Calculated properties

r2SCAN+rVV10 with HSE06 band edges predicts that S_i in triclinic DyPSe3S (space group P-1, no. 2) has a lattice reorganization energy λ (e⁻ capture, initial q = +2) of 0.75 eV and a spectral width of the emission at T = 300 K (e⁻ capture, initial q = +2) of 0.47 eV.